crystal, space group, theory, WGP extinction ratio at 248 nm [dB], optical transmission through the wire-grid polarizer (WGP) at 248 nm [%]
cubic MgGa₅O₈, "F4̄3m, cubic", "Meep, on r²SCAN", 0.6, 97
BaIr2B2, I4/mmm, "Meep, on r²SCAN", 33.3, 44